First-principles data

NbV3O10 (niobium vanadium oxide) (space group P21, no. 4), (0 1 1) face / DFT (r2SCAN) (remark: may be polar) / surface energy γ 0.60 J/m^2
CsZr3F13 (cesium zirconium fluoride) (space group R-3m, no. 166), (10-11) face / r2SCAN+rVV10 / surface energy γ 0.37 J/m^2
Ba2AuCuAs2 (barium gold copper arsenide) (space group P-6m2, no. 187), (11-20) face, film 6.6 angstroms in thickness / vdW-DF-C09 (remark: doubtful: it includes the strain energy of another functional's geometry) / surface energy γ 1.01 J/m^2
Lu2ZnS4 (space group Pnma), (111) surface / DFT (r2SCAN) / surface energy γ 0.77 J/m^2
MgGa(HAsO4)(AsO4)·2H2O (1 0 1) surface (space group P21, no. 4) / r2SCAN+rVV10 (remark: perhaps lowered by a distortion) / surface energy γ 0.90 J/m^2
NbFe2 intermetallic (space group Fd-3m, no. 227), (1 0 0) face / r2SCAN+rVV10 / surface energy γ 3.10 J/m^2
K2CuIrH6 (potassium copper iridium hydride) (space group P-3m1, no. 164), (11-20) face, film 11.3 angstroms in thickness / DFT-LDA / surface energy γ 0.41 J/m^2
FeCo6Pd intermetallic (space group P3m1, no. 156), (11-20) face, film 3.8 angstroms in thickness / HSE12 (remark: doubtful: it includes the strain energy of another functional's geometry) / surface energy γ 1.50 J/m^2